Calculated properties

formula & space group & system & theory & Sb isomer shift δ (vs. InSb) [mm/s] & Mössbauer quadrupole coupling of antimony [mm/s] & V$_{zz}$(Sb) [×10²¹ V/m²] & asymmetry parameter of the electric field gradient at Sb \\
\hline
Tl2AgSbCl6 & P21/c & 121Sb Mössbauer spectrum & r2SCAN+rVV10 & -10.48 & -0.18 & 0.41 & 0.37 \\